First-principles data

Q: What does DFT-r2SCAN give for AuRhF6 (space group R-3) (at 300 K)?
A: The median free path of the heat carriers is 22 nm, the v_median of heat-carrying phonons is 2.6 km/s and the thermal-conductivity-weighted median phonon lifetime is 9.0 ps.